Calculated properties

Crystal & Symmetry & Theory & Result \\
\hline
TaAg5 & P-62m & PET-OMat-S (machine-learned potential) & cell volume (Z = 1) 104.9 Å³; volume per atom 17.48 Å³ \\
Rh2KP2 & No. 139 & r2SCAN & volume of the conventional unit cell (10 atoms) 200.1 Å³ \\
CGe2Si5 & No. 121 & r2SCAN50 & unit-cell volume (Z = 2) 275.8 Å³ \\
BaLi2Te2 & No. 139 & r2SCAN & unit cell volume (10 atoms) 287.3 Å³; volume per atom 28.73 Å³ \\
InAlAu4Sc6 & No. 139 & HSE06 & unit-cell volume (24 atoms) 481.4 Å³; volume per atom 20.06 Å³ \\
NbTiSr2O6 & No. 123 & PET-OMat-S (machine-learned potential) & unit cell volume (Z = 1) 130.2 Å³; volume per atom 13.02 Å³ \\
InAlTeO6 & P321 & r2SCAN+rVV10 & volume of the unit cell 293.8 Å³; number of formula units Z 3; volume per atom 10.88 Å³ \\
Ce2Cl4F & No. 40 & r2SCAN+U & unit cell volume 1547 Å³; number of formula units Z 8 \\